First-principles data

With hybrid DFT (HSE06), we obtain for Ba2Te2SeS (P1) (+2.4% biaxial strain in the (001) plane) a computed band-gap energy of 1.49 eV. With DFT (r2SCAN), we obtain for tetragonal Mn$_2$NiGa (I$\bar{4}$m2) an ε″ (interband, 3 eV) of 19 and an ε″ (interband, 5 eV) of 8.3. Calculations on Zn2Hg2SeTe3 (P3m1) with DFT (r2SCAN) yield a softest optical mode frequency at q = 0 (negative if unstable) of 19.17 1/cm. With DFT (r2SCAN), we obtain for O diffusing interstitially in yttrium fluoride (orthorhombic, 2- charge state) (remark: this method missed its lab check) a migration barrier in the (1 0 0) plane of 0.98 eV. Calculations on Ta$_3$Ru$_2$ (P4/nmm) with DFT (r2SCAN) yield a B$_0$ of 254 GPa. With HSE06 with spin–orbit coupling, we obtain for n-type carriers in Bi(HSeO$_3$)(SeO$_3$) (Cc) a S at carrier concentration 1e+18 cm⁻³ and T = 300 K of -619 μV/K, a S at carrier concentration 1e+19 cm⁻³ and T = 300 K of -421 μV/K, a S at carrier concentration 1e+20 cm⁻³ and T = 300 K of -224 μV/K and a S at carrier concentration 1e+21 cm⁻³ and T = 300 K of -51 μV/K. With BEEF-vdW, we obtain for ScBi$_2$S$_4$Br (C2/m) a softest optical mode frequency at q = 0 (negative if unstable) of 42.37 1/cm. Calculations on BeTe (F-43m) with r²SCAN's harmonic phonons yield a zero-point correction to E$_g$ from r2SCAN phonons, excluding lattice expansion of -101 meV and a ΔE$_g$(300 K) at fixed lattice parameters with r2SCAN phonons of -154 meV. Calculations on I41/amd BaCu2O2(100) on P63/mmc MoSe2(0001) with r²SCAN+rVV10 with HSE06 band edges yield a valence band step from MoSe$_2$ to BaCu$_2$O$_2$ of 0.318 eV and a conduction band step from MoSe$_2$ to BaCu$_2$O$_2$ of 1.50 eV. With r²SCAN+rVV10, we obtain for Mg3W4Se4S4Cl6 (P3) a net magnetization of 0.00 μB per atom. With DFT (r2SCAN), we obtain for Sr$_3$LaAl$_8$ (R3m) an enthalpy of formation of -0.35 eV per atom. With r²SCAN+U, we obtain for beta-chromium(III) phosphate a chromium electric field gradient (V$_{zz}$) of -6.48 ×10²¹ V/m², a quadrupole asymmetry parameter for chromium of 0.11, a magnitude of C$_Q$(Cr) of 23.5 MHz, a highest nuclear quadrupole resonance frequency of chromium of 11.8 MHz, a phosphorus electric field gradient (V$_{zz}$) of -2.25 ×10²¹ V/m² and a quadrupole asymmetry parameter for phosphorus of 0.69.